Calculated properties

compound, symmetry, system, method, result, experiment
monoclinic Li5CuO2(O2)2, "C2/m, no. 12", -, PBE, density 3.02 g/cm3; ΔE vs. competing phases 59 meV per atom; cohesive energy of the solid 3.80 eV/atom; Fermi-level density of states 0.37 per eV per atom, -
NaBaGaH6, P3m1, no spin, r2SCAN, density 3.59 g/cm3; cohesive energy of the solid 2.49 eV/atom, -
hexagonal Ba2FeReO6, "P-6m2, no. 187", -, r2SCAN, average volume per atom 14 Å3/atom, -
TiRh5As, P4/mmm, -, r2SCAN, shear modulus of elasticity 108 GPa; Young's modulus 279 GPa, -
tetragonal Ba2Sr2Fe4O9, "P4/mmm, no. 123", transition: Néel, PBE force theorem, force-theorem Weiss temperature -1121 K; width of the magnon spectrum from force-theorem calculations 208 meV; spin-wave velocity (magnetic force theorem) 71.0 km/s, -
hexagonal BaHSI, "P63mc, no. 186", -, "r2SCAN, of the electrons alone, at long wavelengths", refractive index anisotropy (Δn) 0.040; optical refractive index 1.822, -
monoclinic La2CdSnO6, "P21/c, no. 14", "(001)-oriented surface, 12.0 Å thick", PBEsol, computed minimum vertical band gap 1.683 eV, -
tetragonal LiZn2BO4, "I-42m, no. 121", -, r2SCAN, average volume per atom 10 Å3/atom, -
monoclinic Ta2PdS6, "C2/m, no. 12", "atomically thin sheet, 2 layers thick", PBE+D3(BJ), cleavage energy 0.5 J m⁻², -
MgSiN2, -, "(110) slab, around 10 Å in thickness, indices relative to the ordered structure's axes, outermost Mg exchanged for Be", LDA, computed energy gap 2.6 eV, -
TlI, Cmcm, -, GW (G0W0 from PBEsol), computed minimum vertical band gap 2.990 eV, band gap 2.79 eV
Ce2ON2, P-3m1, -, r2SCAN, density 7.36 g/cm3; ΔE vs. competing phases 8 meV per atom; cohesive energy of the solid 6.30 eV/atom, -
rhombohedral La3Th, "R-3m, no. 166", -, r2SCAN, average volume per atom 35 Å3/atom, -
Pb2SeBr2, Pnma, -, r2SCAN+rVV10, density 7.14 g/cm3; ΔE vs. competing phases 1 meV per atom; cohesive energy of the solid 3.27 eV/atom, -
Ni3Cu3Sn2, P-6m2, -, MACE-MPA-0 (machine-learned potential), softest optical mode frequency at q = 0 (negative if unstable) 84.47 cm^-1, -
Sr3PbSe4, Pm-3m, -, PBEsol, double refraction (ne − no) 0.000, -